Calculated properties

Calculations on cubic perovskite SrLiF3 with DFT-r2SCAN yield a total magnetization per formula unit of 0.00 Bohr magnetons.
With r²SCAN+rVV10, we obtain for Mo35KSb14P28 (#174) a total magnetization per formula unit of 0.00 Bohr magnetons.
With DFT-r2SCAN, we obtain for WNb4CN4 (#5) a total magnetization per formula unit of 0.00 Bohr magnetons.
Calculations on the tungsten oxide WO3 (#197) with r²SCAN+D4 yield a total magnetization per formula unit of 0.00 Bohr magnetons.
With DFT-r2SCAN, we obtain for the potassium nickel sulfide K2Ni3S4 (#70) a total magnetization per formula unit of 0.00 Bohr magnetons.
Calculations on the niobium copper carbide Nb2CuC (#194) with r²SCAN+rVV10 yield a total magnetization per formula unit of 0.00 Bohr magnetons.
With r²SCAN+rVV10, we obtain for the potassium chromium chloride K2CrCl4 (#14) (remark: the magnetic order is undecided) a total magnetization per formula unit of 4.00 Bohr magnetons.
With r²SCAN+rVV10, we obtain for CrAsS (#198) a total magnetization per formula unit of 3.0 Bohr magnetons.
Calculations on the cerium iron phosphide CeFe2P2 (#139) with DFT-PBEsol yield a total magnetization per formula unit of 0.00 Bohr magnetons.
With DFT-r2SCAN, we obtain for K3AuGe4 (Pmmn) a total magnetization per formula unit of 0.00 Bohr magnetons.
Calculations on TcCo2Zn intermetallic (#139) with DFT-PBEsol yield a total magnetization per formula unit of 0.61 Bohr magnetons.
Calculations on the calcium indium arsenide CaIn2As2 (#194) with r²SCAN+rVV10 yield a total magnetization per formula unit of 0.00 Bohr magnetons.